DFT results

r2SCAN meta-GGA gives the (11-20) surface plane of intermetallic SrPdAu$_4$ (P-6m2, hexagonal) a work function of 4.22 eV.
HSE06 hybrid DFT predicts that the (110) surface plane of intermetallic Sr$_3$Au$_2$Sn (P4/mmm, tetragonal) (5.4-Å-thick slab) has a work function of 2.34 eV.
r2SCAN meta-GGA gives the (11-20) surface plane of intermetallic SrAl (R-3m, rhombohedral) (8.9-Å-thick slab) a work function of 3.16 eV.
r2SCAN meta-GGA gives the (10-10) surface of TmCo4B (P6/mmm) (ending in CoB over 4 Co) a work function of 5.12 eV.